Calculated properties

[r2SCAN+rVV10] germanium monoarsenide (#194): cell volume (8 atoms) = 194.6 Å³, volume per atom = 24.33 Å³
[DFT (r2SCAN)] LiHf3Re2 (#123): cell volume (Z = 1) = 112.0 Å³, volume per atom = 18.67 Å³
[DFT (LDA)] Zn3CdTe4 (P-43m): cell volume (8 atoms) = 230.5 Å³
[OFR2] CdSb (Pbca): cell volume (16 atoms) = 455.8 Å³, volume per atom = 28.49 Å³
[r2SCAN+D4] Li2Ag4Te3 (#164): cell volume = 216.7 Å³, number of atoms in the cell = 9, volume per atom = 24.08 Å³
[r2SCAN+rVV10] Mo2VSe2Te4 (#156): cell volume = 223.3 Å³, number of formula units Z = 1
[HSE03] TaTiNb4Si4 (P4/m): cell volume = 155.2 Å³, number of atoms in the cell = 10
[DFT (r2SCAN)] KTh2V3O12 (#15): cell volume (72 atoms) = 1052 Å³
[DFT (PBEsol)] antifluorite dimagnesium germanide (#225): cell volume = 257.8 Å³, number of formula units Z = 4, volume per atom = 21.48 Å³
[r2SCAN+rVV10] LuGe3 (#63): cell volume (Z = 4) = 309.3 Å³
[DFT (PBEsol)] CsRh4Ge3 (#123): cell volume (8 atoms) = 165.5 Å³
[DFT (r2SCAN)] LaScAgZn (#216): cell volume = 376.5 Å³, number of atoms in the cell = 16
[hybrid DFT (HSE06)] CaWO4 (I41/a): cell volume (24 atoms) = 317.2 Å³, volume per atom = 13.22 Å³
[vdW-DF-cx] wurtzite lithium chloride: cell volume = 85.72 Å³, number of formula units Z = 2
[r2SCAN+rVV10] AlTiSe3 (#11): cell volume (Z = 2) = 230.0 Å³
[DFT (PBEsol)] Ta2Se3 (#11): cell volume = 193.9 Å³, number of formula units Z = 2, volume per atom = 19.39 Å³
[DFT (r2SCAN)] Zr2Ni3 (#63): cell volume = 301.0 Å³, number of formula units Z = 4
[DFT (r2SCAN)] LaAcCoAlO6 (P4/nmm): cell volume (20 atoms) = 223.4 Å³, volume per atom = 11.17 Å³
[PET-OMAD-S (machine-learned potential)] NaBe2Ge2 (#129): cell volume = 152.0 Å³, number of atoms in the cell = 10
[r2SCAN+rVV10] K3ZnCl5 (#140): cell volume (Z = 4) = 956.5 Å³, volume per atom = 26.57 Å³
[r2SCAN+rVV10] GST427 (#166): cell volume (hexagonal axes) = 1121 Å³, number of atoms in the cell = 39
[SevenNet-l3i5 (machine-learned potential)] YTi3O6 (#146): cell volume (hexagonal axes) = 346.5 Å³, number of formula units Z = 3
[r2SCAN+rVV10] CaYAgGa (#216): cell volume = 374.5 Å³, number of formula units Z = 4, volume per atom = 23.41 Å³
[vdW-DF2] Sb2STe2 (#166): cell volume (hexagonal axes) = 527.5 Å³, number of atoms in the cell = 15